Within r2SCAN+rVV10, Br2Pb2Te (P-3m1, no. 164) is found to have a unit cell volume of 173.8 Å³ and a number of atoms in the cell of 5. CN4Ta3W2 (P3m1, no. 156) was studied in HSE06 hybrid DFT, where its unit cell volume equals 104.9 Å³ and its number of atoms in the cell equals 10. BaRh2Si (R-3m, no. 166) was studied in MACE-MPA-0 (machine-learned potential), where its unit cell volume (hexagonal axes) equals 268.8 Å³, its number of atoms in the cell equals 12 and its volume per atom equals 22.40 Å³. Be2CdHgSe4 (I-42m, no. 121) was studied in GGA-PBEsol, where its unit cell volume (16 atoms) equals 354.5 Å³.